B2SeS (P2/m) by r²SCAN+rVV10 => unit-cell volume (8 atoms) 121.6 Å³, volume per atom 15.20 Å³
TiNi2Pt10Zn3 (P4/mmm) by r²SCAN => cell volume V 228.0 Å³, number of atoms in the cell 16
Cu3Bi (I4/mmm) by LDA => cell volume 118.6 Å³, number of atoms in the cell 8
zinc telluride (ZnTe) (Pmmn) by PET-OMAD-S (machine-learned potential) => volume of the conventional unit cell 368.7 Å³, number of formula units Z 6
β-cristobalite-type germanium dioxide (I-42d) by GGA-PBE => unit-cell volume 201.1 Å³, number of atoms in the cell 12, volume per atom 16.76 Å³
LaRh (Cmcm) by RPBE => cell volume 197.2 Å³, number of atoms in the cell 8
cesium magnesium bromide (CsMgBr3) (P6_3/mmc) by PET-MAD-S 1.6+D3(BJ) (machine-learned potential) => unit cell volume (10 atoms) 319.4 Å³
Mo4S3Se5 (Pm) by LDA => unit cell volume 226.5 Å³, number of formula units Z 1
Ga3AlN3As (Amm2) by GGA-PBE => volume of the conventional unit cell 228.4 Å³, number of atoms in the cell 16
HfZr7C2N6 (Pm) by GGA-PBEsol => cell volume V (16 atoms) 192.0 Å³
Hg2Ge (Fm-3m) by GGA-PBEsol => cell volume V (Z = 4) 285.3 Å³
Mn8Ge (I4/mmm) by r²SCAN => volume of the unit cell 257.6 Å³, number of atoms in the cell 18
K5Cl3Br2 (Immm) by optB88-vdW => unit cell volume 657.2 Å³, number of atoms in the cell 20
Cr5O12 (P622) by r²SCAN+U => cell volume (Z = 1) 252.3 Å³
Fe2IrGa (F-43m) by r²SCAN => unit cell volume 207.4 Å³, number of formula units Z 4
La2AlInO6 (R-3) by r²SCAN => unit cell volume (hexagonal axes) 373.6 Å³, number of formula units Z 3, volume per atom 12.45 Å³